anisotropic Eliashberg theory in r²SCAN gives Heusler GeNi2Zn (spin-orbit: if heavy) an anisotropic Migdal–Eliashberg critical temperature Tc (r²SCAN, SOC-corrected where applicable) of 2.6 K.